Calculated properties

Crystal  Space group  Theory  Result
cuprite (cuprous oxide)  -  revPBE  unit cell volume 82.44 Å³; number of formula units Z 2
LaNi₂Si₂  I4/mmm  r²SCAN  cell volume V (10 atoms) 162.8 Å³; volume per atom 16.28 Å³